Within PBEsol+DMFT at 600 K, paramagnetic, Ru3O8 (P21/c) is found to have a m*/m_DFT from DMFT of 1.24, a Sommerfeld coefficient γ per formula unit from DMFT of 11.9 mJ/(mol K²), a maximum root-mean-square z component of the instantaneous local moment in DMFT of 1.70 μB, a maximum persistent local moment μ_loc (one Cartesian component, paramagnetic DMFT) of 0.27 μB and a DMFT gap in the paramagnetic phase of 0.0 eV.